DFT results

Crystal & Symmetry & System & Method & Remark & Magnetic moment [μB/atom] \\
\hline
Tm₄ZrN₅ & I4/m, #87 & - & DFT (r2SCAN) & 4f moments left out & 0.0 \\
K₂TlTiBr₆ & P1̄, #2 & - & r²SCAN+U+rVV10 & - & 0.1 \\
Nb₄MnSi₃ & I4/mcm, #140 & - & DFT (r2SCAN) & - & 0.0 \\
PbMnCdF₆ & P312, #149 & using the PbMnZnF₆ cell parameters & hybrid DFT (HSE06) & - & 0.6 \\
Cs₂KVBr₆ & Fm3̄m, #225 & using the Cs₂KVCl₆ cell parameters & DFT (LDA) & - & 0.2 \\
In₃₁Bi₂₉O & Cm, #8 & - & DFT (r2SCAN) & - & 0.0 \\
Fe₃Pt₄Cu₂ & C2/m, #12 & - & DFT (r2SCAN) & - & 1.2 \\
TlAgF4 & I41/a & - & DFT (r2SCAN) & - & 0.0 \\
Ag2BiGeO5 & Cc & - & r²SCAN+rVV10 & - & 0.0 \\
K2NaNpBr6 & P21/c & - & r²SCAN+rVV10 & - & 0.4 \\
LiBC4N4 & P-43m & - & DFT (r2SCAN) & - & 0.0 \\
Y₂Co₃Ga & P6₃/mmc, #194 & - & DFT (r2SCAN) & - & 0.7 \\